{"formula": "nickel zinc nitride Ni6Zn2N", "case": "thin film exposing the (111) face, around 12 Å in thickness, indices relative to the ordered structure's axes, outermost Ni exchanged for Co", "xc": "PBEsol+DMFT", "theoretical bandgap [eV]": 0.00}